Simulation summary

Task: estimate the hybrid DFT (HSE06) result for Ta2MoWN4 (Amm2).
Answer: density of states within about 0.4 eV of the Fermi energy 0.315 states/eV per atom, highest phonon frequency at q = 0 for the cell used in the calculation 645.6 1/cm and energy of mixing ΔE_mix (reference states: Mo3WN4 and Ta3WN4, both in space group P-6m2) -1.029 meV atom⁻¹

Q: What does r2SCAN+U give for triclinic CrMgMn5O24P6 (No. 1)?
A: The O 2p electron count per atom (filled states) is 5.1 and the VBM-referenced center of mass of the occupied O 2p partial DOS is -3.76 eV.

Task: estimate the DFT (r2SCAN) result for monoclinic As2Pt5 (No. 15).
Answer: unscreened plasma energy of the conduction electrons 3.36 eV, smallest eigenvalue of the unscreened plasma frequency tensor 2.95 eV, lowest plasmon frequency 18.40 eV, solar energy absorption of an opaque layer 41 %, visible transmittance T_vis at a film thickness of 10 nm 20 % and width of the hyperbolic frequency range 0.00 eV

Task: estimate the r2SCAN+U result for monoclinic CsF10Pu3 (No. 12).
Answer: average volume of cesium atoms by Bader partitioning 31.6 Å3, average volume of plutonium atoms by Bader partitioning 17.7 Å3 and average volume of fluorine atoms by Bader partitioning 14.2 Å3

Task: estimate the hybrid DFT (HSE06) result for rock salt HoN.
Answer: intrinsic carrier concentration at 600 K 9.6e+15 per cm³ and intrinsic carrier concentration at 900 K 3.3e+17 per cm³

Q: What does GAM give for an Al-for-Ge substitution (4-fold site) in orthorhombic Co4GaGe3Y2 (No. 21) (1 of 9 replaced) (remark: doubtful: it includes the strain energy of another functional's geometry)?
A: The energy of substitution is 0.2 eV.

Q: What does isotropic Eliashberg theory in r2SCAN give for L12 Al3Ti (spin-orbit: if heavy)?
A: The superconducting transition temperature from isotropic Eliashberg theory is 0.0 K.

Task: estimate the DFT (PBEsol) result for hexagonal As2AuBa2Ni (No. 187).
Answer: softest optical mode frequency at q = 0 (negative if unstable) 53.51 1/cm, ab-plane electron-phonon resistivity at 300 K 19.67 μΩ cm, electron-phonon coupling constant λ 0.228 and 300 K electron mean free path 11.90 nm